Computed values

r2SCAN gives Sr₃Zn₂Ga₄ (#187) an energy above hull of 17 meV/atom, a cohesive energy of 2.66 eV/atom, a states at Fermi level of 0.54 per eV per atom, an unenhanced Sommerfeld coefficient of 11.34 mJ/(mol K²) and a density of 4.84 g/cm³.
r2SCAN predicts that Li₃Cu₂Ge₂ (#166) has an energy above hull of 7 meV/atom, a cohesive energy of 3.18 eV/atom, a states at Fermi level of 0.23 per eV per atom, an unenhanced Sommerfeld coefficient of 3.85 mJ/(mol K²) and a density of 5.16 g/cm³.
r2SCAN gives Cs₄AgAuF (#11) an energy above hull of 88 meV/atom, a cohesive energy of 2.25 eV/atom, a states at Fermi level of 0.68 per eV per atom, an unenhanced Sommerfeld coefficient of 11.13 mJ/(mol K²), a density of 4.10 g/cm³ and a formation energy with spin-orbit coupling of -0.821 eV/atom.
r2SCAN gives Ca2PdCu (Fm-3m) an energy above hull of 93 meV/atom, a cohesive energy of 3.38 eV/atom, a states at Fermi level of 0.52 per eV per atom, an unenhanced Sommerfeld coefficient of 4.84 mJ/(mol K²) and a density of 4.76 g/cm³.
r2SCAN gives MgSn₂ (#70) an energy above hull of 169 meV/atom, a cohesive energy of 2.71 eV/atom, a states at Fermi level of 0.43 per eV per atom, an unenhanced Sommerfeld coefficient of 3.06 mJ/(mol K²), a density of 5.83 g/cm³ and a formation energy with spin-orbit coupling of 0.042 eV/atom.
r2SCAN gives BiZrS₂ (#15) an energy above hull of 115 meV/atom, a cohesive energy of 4.70 eV/atom, a states at Fermi level of 0.47 per eV per atom, an unenhanced Sommerfeld coefficient of 4.40 mJ/(mol K²), a density of 6.16 g/cm³ and a formation energy with spin-orbit coupling of -1.248 eV/atom.
r2SCAN+rVV10 gives Sr2Sc2Sb2S (I4/mmm) an energy above hull of 96 meV/atom, a cohesive energy of 4.40 eV/atom, a states at Fermi level of 0.72 per eV per atom, an unenhanced Sommerfeld coefficient of 11.97 mJ/(mol K²), a density of 4.54 g/cm³ and a formation energy with spin-orbit coupling of -1.401 eV/atom.
r2SCAN+rVV10 predicts that In7Bi3 (Cmmm) has an energy above hull of 64 meV/atom, a cohesive energy of 2.58 eV/atom, a states at Fermi level of 0.46 per eV per atom, an unenhanced Sommerfeld coefficient of 10.9 mJ/(mol K²), a density of 8.42 g/cm³ and a formation energy with spin-orbit coupling of 0.038 eV/atom.